Computed values

Q: What does r²SCAN give for Sc2RuGa8 intermetallic [P4/mmm, no. 123]?
A: The states at the Fermi level per eV per atom of its element (Sc 3d) is 0.38, the states at the Fermi level per eV per atom of its element (Ru 4d) is 0.50, the states at the Fermi level per eV per atom of its element (Ga 4s) is 0.037 and the states at the Fermi level per eV per atom of its element (Ga 4p) is 0.17.